When ScFe4Zn in F-43m is calculated with DFT (r2SCAN), the colour CIELAB (L*) is 79, the colour CIELAB (a*) is -1, the colour CIELAB (b*) is 4 and the colour CIELAB (C*) is 4. We ran DFT (r2SCAN) on SnNb4SiC2 in P-6m2 and found that its colour CIELAB (L*) is 77, its colour CIELAB (a*) is 1, its colour CIELAB (b*) is 5 and its colour CIELAB (C*) is 5. We ran DFT (r2SCAN) on Sc2RuZnC (scandium ruthenium zinc carbide) in P4/mmm and found that its colour CIELAB (L*) is 77, its colour CIELAB (a*) is 0.00, its colour CIELAB (b*) is 4 and its colour CIELAB (C*) is 4. We ran r²SCAN+rVV10 on Y8Si3Te3Se in R-3m and found that its colour CIELAB (L*) is 67, its colour CIELAB (a*) is 3, its colour CIELAB (b*) is 4 and its colour CIELAB (C*) is 5. When Y6ZnS4 (yttrium zinc sulfide) in Cmcm is calculated with DFT (r2SCAN), the colour CIELAB (L*) is 76, the colour CIELAB (a*) is 3, the colour CIELAB (b*) is 19 and the colour CIELAB (C*) is 19. When Ca2NiZn2 in Ibam is calculated with DFT (r2SCAN), the colour CIELAB (L*) is 78, the colour CIELAB (a*) is 2, the colour CIELAB (b*) is 1 and the colour CIELAB (C*) is 2. When Pd2Pt2Zn in Immm is calculated with DFT (r2SCAN), the colour CIELAB (L*) is 85, the colour CIELAB (a*) is 1, the colour CIELAB (b*) is 5 and the colour CIELAB (C*) is 5. When HfNiAs (hafnium nickel arsenide) in P-6m2 is calculated with DFT (r2SCAN), the colour CIELAB (L*) is 72, the colour CIELAB (a*) is -2, the colour CIELAB (b*) is 1 and the colour CIELAB (C*) is 2. We ran r²SCAN+rVV10 on Ca6Sn2NS in Fm-3m and found that its colour CIELAB (L*) is 66, its colour CIELAB (a*) is -6, its colour CIELAB (b*) is 5 and its colour CIELAB (C*) is 8. We ran DFT (r2SCAN) on the Y-Au-Al compound YAu2Al in R-3m and found that its colour CIELAB (L*) is 81, its colour CIELAB (a*) is 5, its colour CIELAB (b*) is 27 and its colour CIELAB (C*) is 28. When Ir5In2B4 (iridium indium boride) in Cm is calculated with DFT (r2SCAN), the colour CIELAB (L*) is 74, the colour CIELAB (a*) is -1, the colour CIELAB (b*) is 0.00 and the colour CIELAB (C*) is 1. When the Sc-Pd-Ga-Al compound Sc4PdGa2Al in R-3m is calculated with DFT (r2SCAN), the colour CIELAB (L*) is 76, the colour CIELAB (a*) is 0.00, the colour CIELAB (b*) is 4 and the colour CIELAB (C*) is 4. When Ca3Mg8Zn3 in Immm is calculated with DFT (r2SCAN), the colour CIELAB (L*) is 90, the colour CIELAB (a*) is 0.00, the colour CIELAB (b*) is 4 and the colour CIELAB (C*) is 4. When SrEuAu2Sb2 (strontium europium gold antimonide) in P-3m1 is calculated with r²SCAN+rVV10, the colour CIELAB (L*) is 77, the colour CIELAB (a*) is -3, the colour CIELAB (b*) is 4 and the colour CIELAB (C*) is 5. When the Ti-Nb-Mo compound Ti2Nb4Mo3 in P-3m1 is calculated with DFT (r2SCAN), the colour CIELAB (L*) is 81, the colour CIELAB (a*) is 0.00, the colour CIELAB (b*) is 1 and the colour CIELAB (C*) is 1. We ran DFT (r2SCAN) on Sr2ZnGe3 (strontium zinc germanide) in Fmmm and found that its colour CIELAB (L*) is 68, its colour CIELAB (a*) is -1, its colour CIELAB (b*) is -9 and its colour CIELAB (C*) is 9.